Computed values

## KEuGeS4 in P21
HSEsol results
volume of the conventional unit cell (Z = 2): 356.4 Å³

## Pd15AgSn4 in P4/mmm
HISS results
volume of the conventional unit cell: 316.7 Å³
number of atoms in the cell: 20

## strontium hafnium sulfide in P3m1
PET-MAD-S 1.6 (machine-learned potential) results
volume of the conventional unit cell: 117.5 Å³
number of atoms in the cell: 5

## Mg9MnO8(AsO4)2 in R-3m
r2SCAN+U+rVV10 results
volume of the conventional unit cell (hexagonal axes, Z = 3): 850.9 Å³

## bismuth vanadate in Cmmm
PET-OMAD-S (machine-learned potential) results
volume of the conventional unit cell: 152.2 Å³
number of atoms in the cell: 12
volume per atom: 12.68 Å³

## MgCd3S3Se in Cm
DFT (r2SCAN) results
volume of the conventional unit cell: 408.3 Å³
number of formula units Z: 2

## Sc3N2S in P-3m1
r2SCAN+rVV10 results
volume of the conventional unit cell (6 atoms): 79.20 Å³
volume per atom: 13.20 Å³

## CuPt-ordered InGaAs2
DFT (PBE) results
volume of the conventional unit cell (hexagonal axes): 321.8 Å³
number of formula units Z: 3

## δ′-LiAl3 in Pm-3m
DFT (PBEsol) results
volume of the conventional unit cell (4 atoms): 64.11 Å³

## Y3Cu2Au in P4/mmm
DFT (r2SCAN) results
volume of the conventional unit cell (6 atoms): 129.4 Å³

## NaCaSb in Pnma
HSE06+D3 results
volume of the conventional unit cell (Z = 4): 324.4 Å³

## Ba3SrPb2S8 in C2
MS0 results
volume of the conventional unit cell: 859.0 Å³
number of atoms in the cell: 28

## rock-salt hafnium nitride in Fm-3m
DFT (PBE) results
volume of the conventional unit cell (8 atoms): 92.54 Å³
volume per atom: 11.57 Å³

## MgTiRhGa in F-43m
DFT (r2SCAN) results
volume of the conventional unit cell (16 atoms): 238.6 Å³
volume per atom: 14.91 Å³

## Ga2AlSbTe3 in Cm
DFT (LDA) results
volume of the conventional unit cell: 415.0 Å³
number of formula units Z: 2
volume per atom: 29.64 Å³

## Ag2HgSiOTe3 in Cm
MACE-MPA-0 (machine-learned potential) results
volume of the conventional unit cell (16 atoms): 475.6 Å³